Crystal; Space group; Theory; Result
Ga4O3; Pnnm, #58; r²SCAN; unit-cell volume (Z = 4) 406.6 Å³
Bi2Ni2Pr; P4/nmm, #129; PBE; "volume of the unit cell 221.8 Å³; number of atoms in the cell 10"
Ni3AlRh4Mo8; I4/mmm, #139; r²SCAN; cell volume (Z = 2) 448.2 Å³
CrB-type SrSi; Cmcm; r²SCAN; "cell volume V 221.3 Å³; number of atoms in the cell 8"